| Formula | Symmetry | Theory | Result |
|---|---|---|---|
| 19H-SiC | #156 | DFT-r2SCAN | maximum thickness-shear electromechanical coupling coefficient k² 0.0 %; highest e31,f under substrate clamping 0.03 C/m2; maximum piezoelectric energy-harvesting figure of merit (FOM) 0.01 GPa |
| ZnZrO3 (zinc zirconium oxide) | #167 | DFT-r2SCAN | zinc 3d occupation number per atom 9.9; mean energy of the filled zinc 3d states measured from the valence band edge -4.54 eV; zirconium 4d occupation number per atom 1.7; mean energy of the filled zirconium 4d states measured from the valence band edge -3.05 eV; oxygen 2p occupation number per atom 5.1; mean energy of the filled oxygen 2p states measured from the valence band edge -2.00 eV |
| 9R-CsNiF3 | - | DFT-HSE06 | computed VBM–CBM gap 6.10 eV |
| K2PbHfTe4 | P2/m | r²SCAN + SOC | spin splitting ΔEVB 0.00 meV; spin-splitting coefficient αVB 0.00 eV Å; conduction-band spin splitting 0.00 meV; spin-splitting parameter α of the conduction band 0.00 eV Å |
| Sr-Y-Al compound SrY3Al8 | #156 | DFT-r2SCAN | ωp 3.77 eV; Fermi-surface rms average of vF 4.45 ×10⁵ m/s; ρ·λ 16.7 ×10⁻¹⁶ Ω m²; smallest intraband plasma frequency 3.51 eV; ωp,max 4.23 eV; product of resistivity and electron mean free path along the most favourable axis 14.2 ×10⁻¹⁶ Ω m² |
| NiAs-type ScTe | - | DFT-r2SCAN | spin polarization P of the electric current (P < 0 for minority spin) 0.00 %; minimum plasma frequency over all directions 2.66 eV; maximum directional plasma frequency ωp,max 3.80 eV; ρλ product 20.2 10⁻¹⁶ Ω m²; resistivity times electron mean free path along the axis where the product is smallest 13.5 10⁻¹⁶ Ω m²; resistivity–mean free path product along the least favorable axis 26.8 10⁻¹⁶ Ω m² |
| Co-Al compound Co5Al | #65 | DFT-PBEsol | current-weighted electron mean free path at 300 K 19 nm; current spin polarization (majority spin positive) 88 % |
| SrV(AsO4)2 | #12 | r²SCAN+U | total magnetic moment per atom 0.00 μ_B/atom |